GaVO4 (C2/m), F on O's site, site 4i at 0.37 0 0.3 by r2SCAN with HSE06 band edges (remark: further charges may be stable) -> number of unpaired electrons per defect of charge +1 0.00, number of unpaired electrons per defect of charge 0 1
Nb₂Mo₅ (I4/mmm, tetragonal) by HSE06 -> DOS within ~0.2 eV of EF 0.395 states/eV per atom
Cs₃TaSe₄ (Pnma, orthorhombic) by r2SCAN+rVV10 shifted to the HSE06 gap -> direct absorption onset at α = 1 μm⁻¹ 3.42 eV, calculated absorption threshold measured from the band-gap energy 0.11 eV, direct absorption onset at α = 10 μm⁻¹ 3.58 eV, α at 589 nm (direct transitions only) 0.00 per μm, photovoltaic efficiency limit of a 0.5 μm film from direct optical transitions 1.6 %
V₁₁Rh (Immm, orthorhombic) by r2SCAN -> plasma energy 5.46 eV, RMS Fermi velocity 3.68 ×10⁵ m/s, λ × ρ0 6.56 ×10⁻¹⁶ Ω m², min. plasma freq. 4.75 eV, maximum Drude plasma frequency 6.26 eV, resistivity scaling figure of merit ρλ for the best axis 5.25 ×10⁻¹⁶ Ω m²